First-principles data

Calculations on ZnRh12Fe3 (P4/mmm, no. 123) with r²SCAN yield an E above hull of 56 meV atom⁻¹, a cohesive energy per atom of 5.16 eV per atom, an electronic density of states at the Fermi level N(E_F) of 0.81 per eV per atom, an unrenormalized Sommerfeld coefficient γ_0 of 30.6 mJ/(mol K²) and a ρ of 11.28 g/cm^3.
With r²SCAN, we obtain for CuMnP (Pnma, no. 62) an E above hull of 7 meV atom⁻¹, a cohesive energy per atom of 3.88 eV per atom, an electronic density of states at the Fermi level N(E_F) of 0.018 per eV per atom, an unrenormalized Sommerfeld coefficient γ_0 of 0.12 mJ/(mol K²) and a ρ of 6.15 g/cm^3.
With r²SCAN, we obtain for Ba2SrPd9 (R-3m) an E above hull of 13 meV atom⁻¹, a cohesive energy per atom of 4.07 eV per atom, an electronic density of states at the Fermi level N(E_F) of 0.79 per eV per atom, an unrenormalized Sommerfeld coefficient γ_0 of 22.3 mJ/(mol K²) and a ρ of 9.11 g/cm^3.
Calculations on AlZnMgCa (F-43m, no. 216) with r²SCAN yield an E above hull of 112 meV atom⁻¹, a cohesive energy per atom of 2.36 eV per atom, an electronic density of states at the Fermi level N(E_F) of 0.27 per eV per atom, an unrenormalized Sommerfeld coefficient γ_0 of 2.52 mJ/(mol K²) and a ρ of 3.08 g/cm^3.